First-principles data

DFT-r2SCAN run on Hf₂Zn₂Al (space group P4/mbm) finished: imaginary part of the interband dielectric function at 0.5 eV = 48, imaginary part of the interband dielectric function at 0.75 eV = 23, imaginary part of the interband dielectric function at 1 eV = 24, imaginary part of the interband dielectric function at 1.25 eV = 31, imaginary part of the interband dielectric function at 1.5 eV = 30, imaginary part of the interband dielectric function at 2 eV = 20
DFT-r2SCAN run on Ti₂Ge₃ (space group Cmce) finished: imaginary part of the interband dielectric function at 3 eV = 18, imaginary part of the interband dielectric function at 5 eV = 15
DFT-r2SCAN run on Sc₂SnS (space group R3m) finished: imaginary part of the interband dielectric function at 3 eV = 9.6, imaginary part of the interband dielectric function at 5 eV = 8.5
r2SCAN+rVV10 run on Cs₃In₂I₅Br₂ (space group I4/mmm) finished: imaginary part of the interband dielectric function at 0.5 eV = 5.6, imaginary part of the interband dielectric function at 0.75 eV = 0.55, imaginary part of the interband dielectric function at 1 eV = 0.00, imaginary part of the interband dielectric function at 1.25 eV = 0.00, imaginary part of the interband dielectric function at 1.5 eV = 0.00, imaginary part of the interband dielectric function at 2 eV = 0.08
DFT-r2SCAN run on Zr₄Bi₂Sb (space group I-42d) finished: imaginary part of the interband dielectric function at 0.5 eV = 77, imaginary part of the interband dielectric function at 0.75 eV = 48, imaginary part of the interband dielectric function at 1 eV = 27, imaginary part of the interband dielectric function at 1.25 eV = 23, imaginary part of the interband dielectric function at 1.5 eV = 20, imaginary part of the interband dielectric function at 2 eV = 13
DFT-r2SCAN run on PrOs₄B₄ (space group P4₂/n) finished: imaginary part of the interband dielectric function at 0.5 eV = 15, imaginary part of the interband dielectric function at 0.75 eV = 16, imaginary part of the interband dielectric function at 1 eV = 17, imaginary part of the interband dielectric function at 1.25 eV = 22, imaginary part of the interband dielectric function at 1.5 eV = 21, imaginary part of the interband dielectric function at 2 eV = 19
DFT-r2SCAN run on LaTiAs (space group P4/nmm) finished: imaginary part of the interband dielectric function at 0.5 eV = 37, imaginary part of the interband dielectric function at 0.75 eV = 33, imaginary part of the interband dielectric function at 1 eV = 31, imaginary part of the interband dielectric function at 1.25 eV = 26, imaginary part of the interband dielectric function at 1.5 eV = 21, imaginary part of the interband dielectric function at 2 eV = 13
DFT-r2SCAN run on YZrPd₆ (space group P4/mmm) finished: imaginary part of the interband dielectric function at 3 eV = 21, imaginary part of the interband dielectric function at 5 eV = 9.5